Simulation summary

DFT-r2SCAN gives Y2Cu4GaGe3 (space group P-4m2) an energy above the convex hull of 15 meV atom⁻¹, a cohesive energy (E_coh) of 4.37 eV per atom, an electronic DOS g(EF) of 0.31 per eV per atom, a Sommerfeld parameter γ from the bare DOS at EF of 7.3 mJ/(mol K²) and a density ρ of 7.18 g/cm³.
DFT-r2SCAN predicts that amorphous Fe66P22B12 (remark: a learned potential made the glass) has a S_vib at T = 300 K of 3.04 k_B per atom and a ZPVE of 48.5 meV atom⁻¹.